Simulation summary

* AgZnGaTe3 [C2221], bands: hse06, direction: fastest, kelvin: 300, field: 20, length: 50, height: 0.75: ensemble Monte Carlo (on r2SCAN's valleys corrected by HSE06, with an input set by hand) (remark: with an input chosen by hand) electron peak velocity v_peak 1.42 10⁷ cm/s, E-field to attain 90% of max. electron velocity 7.2 kV/cm, electric field at peak electron drift velocity 9.7 kV/cm, (v_peak − vd(2E_peak))/v_peak for electrons 36 %, electron drift velocity at 20 kV/cm 0.89 10⁷ cm/s, average carrier energy for electrons under a 20 kV/cm applied field 0.530 eV
* CsCl-type HoHg(100) deposited on cubic CaO(100): r2SCAN+rVV10 (remark: this method failed a lab check: work of separation) work of interfacial separation 0.957 J m-2
* Y₂ZnO₄ [C2/m, No. 12], 300 K: DFT (r2SCAN) intragrain lattice thermal conductivity along a for a grain size of 100 nm 1.8 W/m·K, single-grain lattice thermal conductivity κl (b axis, 100 nm grain) 1.7 W/m·K, intragrain lattice thermal conductivity along c for a grain size of 100 nm 1.8 W/m·K
* BaFe2Nb2(PO4)6 [P21/c]: r2SCAN+U splitting between the top valence band and the next same-spin band 0.01 eV
* ordered Hg₀.₅Zn₀.₅S [Cm, No. 8], free holes: r2SCAN + SOC (remark: The undoped crystal's own electrons and holes change the coefficient by 10 μV/K or more up to 10¹⁸ per cm³ at 900 K, and the second set's often at heavier doping and lower temperature too. Those values hang on the gap, and on giving electrons and holes the same relaxation time. r2SCAN usually makes a gap too narrow. HSE06 gives these bands a gap of 1.52 eV) max. power factor/τ (Seebeck magnitude ≥ 100 μV/K, T = 300 K) 8.6 ×10¹⁰ W/(m K² s)
* NbN(100) contact to ML GeS: r2SCAN+rVV10 (remark: the sheet didn't stay whole) out-of-plane spacing between the 2D layer and the electrode 2.608 Å, contact work function 3.212 eV, vacuum level shift on adding the 2D layer 0.643 eV
* Li₂V₃O₅ [P4₁, No. 76]: r2SCAN+U formation energy -2.4 eV per atom
* YAgSe₂ [P3m1, No. 156]: r2SCAN+rVV10 density of states effective mass for electrons 2.4 m_0, conduction-band effective DOS at 300 K 9.5e+19 per cm³, energy separation to the next conduction band 1.49 eV, effective hole mass 0.79 m_0, hole DOS effective mass 2.3 m_0, valence-band effective DOS at 300 K 8.8e+19 per cm³
* HfWRu [P2₁/m, No. 11]: DFT (r2SCAN) mass per unit volume 15.53 g/cm³, energy relative to competing phases 54 meV atom⁻¹, atomisation energy per atom 7.40 eV per atom, DOS at EF 0.25 per eV per atom
* Zr2PTe2 [R-3m]: r2SCAN+rVV10 formation energy -1.3 eV per atom
* NpBr₂Cl₂ [Cmmm, No. 65]: r2SCAN+rVV10 hull distance 23 meV atom⁻¹, atomisation energy per atom 3.97 eV per atom, mass per unit volume 4.91 g/cm³, formation energy with SOC -1.862 eV per atom
* crystalline Zr₃HfC₄–a-ZrO₂ interface, with 2 interfacial O atoms per nm²: r2SCAN with HSE06 band edges (remark: a learned potential made the glass; doubtful) p-type barrier height 4.289 eV